First-principles data

[r2SCAN+rVV10] CaSb2 (Cmcm), recoil-free γ-ray resonance absorption by antimony-121: mean isomer shift against InSb = -1.44 mm/s
[r2SCAN+rVV10] Bi2Se2S (R-3m), at 300 K: frequency below which heat is carried (50%) = 30 cm-1, frequency below which heat is carried (90%) = 111 cm-1
[PBEsol] Al3Co3Ni (R3m), (11-20) slab, thickness t = 5.3 Å: work function = 4.35 eV
[r2SCAN] RhCuZnIn (F-43m): unscreened plasma energy of free electrons = 7.51 eV, lowest plasmon = 12.53 eV, plasmonic quality −ε1/ε2 at 633 nm = 0.59, sunlight absorbed by an opaque piece = 32 %, daylight through a 10 nm film = 47 %, mean interband ε2 from 800 to 2500 nm = 9.0
[HSE12] PtSe6SnV (Cm), ferromagnetically ordered: largest spin moment on one atom = 1.894 μB
[r2SCAN+rVV10 with HSE06 band edges] C2H10As2N2O4 (C2/c), S on O's site, site 8f at 0.2 0.1 0.2 (remark: further charges may be stable): transition level above valence band (+1/0) = 0.65 eV, transition level below conduction band (+1/0) = 4.12 eV
[r2SCAN+rVV10] PtGe2 (110) [Pnnm] on top of PtAs2 (110) [Pa-3] (remark: this method failed a lab check: work of separation): work of separation = 2.10 J/m²
[r2SCAN] Zr4As3 (I-43d): interband ε2 (0.5 eV) = 35, interband ε2 (0.75 eV) = 36, interband ε2 (1 eV) = 43, interband ε2 (1.25 eV) = 37, interband ε2 (1.5 eV) = 28, interband ε2 (2 eV) = 17
[r2SCAN] La4Pd4Sr (I4/m): states at the Fermi level per eV per atom of its element (Sr 4d) = 0.43, states at the Fermi level per eV per atom of its element (La 5d) = 0.79, states at the Fermi level per eV per atom of its element (La 4f) = 0.093, states at the Fermi level per eV per atom of its element (Pd 4d) = 0.053
[r2SCAN+rVV10] Ta2C (0001) [P-3m1] on top of Rb2S (111) [Fm-3m] (remark: this method failed a lab check: work of separation): work of separation = 0.35 J/m²
[r2SCAN] Al6CuLa2Zn (P4mm): field gradient Vzz (Cu) = 0.56 ×10²¹ V/m², field gradient's asymmetry (Cu) = 0.00, quadrupole coupling size (Cu) = 2.98 MHz, highest NQR line (Cu) = 1.49 MHz, field gradient Vzz (Zn) = 0.17 ×10²¹ V/m², field gradient's asymmetry (Zn) = 0.00
[r2SCAN] IrRh5Zr4 (C2/m), recoil-free γ-ray resonance absorption by iridium-193: isomer shift against Ir metal (Ir) = 1.27 mm/s
[r2SCAN+D3(BJ)] TiF (R-3m), at 1.5 GPa: lowest optical phonon at the zone centre (negative if imaginary) = 145.0 cm⁻¹
[r2SCAN] BNiTa (Cmcm): elastic constant (C11) = 420 GPa, elastic constant (C12) = 170 GPa, elastic constant (C13) = 217 GPa, elastic constant (C22) = 518 GPa, elastic constant (C23) = 135 GPa, elastic constant (C33) = 479 GPa
[HSE06] Se10Ta4W, Nb replacing Ta (site 4 of 4) in a sheet, substitution level 1/8 (remark: doubtful: it includes the strain energy of another functional's geometry): substitution energy = -0.14 eV
[r2SCAN] NZn2Zr4 (Fd-3m): elastic constant (C11) = 226 GPa, elastic constant (C12) = 90.2 GPa, elastic constant (C44) = 48.8 GPa